Computed values

With MS2, we obtain for marcasite FeTe2 (Pnnm) a cell volume of 124.5 Å³ and a number of formula units Z of 2.

Calculations on A15 Nb3Sb with PBE yield a cell volume of 148.4 Å³ and a number of atoms in the cell of 8.

Calculations on orthorhombic Ti3ZnN (Cmcm) with r²SCAN yield a cell volume of 270.2 Å³, a number of atoms in the cell of 20 and a volume per atom of 13.51 Å³.

Calculations on BaV2P2 (I4/mmm) with PBEsol yield a cell volume (Z = 2) of 189.6 Å³.

Calculations on tetragonal LiMnSb (P4/nmm) with PBE yield a cell volume of 118.2 Å³, a number of atoms in the cell of 6 and a volume per atom of 19.70 Å³.

Calculations on orthorhombic TiMn2Ni3Sb3 (Imm2) with r²SCAN yield a cell volume (18 atoms) of 310.5 Å³.

With r²SCAN, we obtain for monoclinic Sc4Ag2In5 (P2/m) a cell volume of 240.6 Å³, a number of atoms in the cell of 11 and a volume per atom of 21.87 Å³.

With PET-MAD-S 1.6+D3(BJ) (machine-learned potential), we obtain for zinc blende CdSe a cell volume of 227.0 Å³ and a number of atoms in the cell of 8.

Calculations on monoclinic KCaVO4 (P21/c) with HSE06 yield a cell volume (Z = 4) of 511.8 Å³.

With MACE-MPA-0 (machine-learned potential), we obtain for tetragonal Ca2AuAg (P4/mmm) a cell volume (4 atoms) of 99.49 Å³ and a volume per atom of 24.87 Å³.

With r²SCAN, we obtain for rhombohedral Y2N (R-3m) a cell volume (hexagonal axes) of 190.4 Å³, a number of formula units Z of 3 and a volume per atom of 21.16 Å³.

Calculations on orthorhombic BaZnBr4 (Pnna) with r²SCAN+rVV10 yield a cell volume (24 atoms) of 778.3 Å³.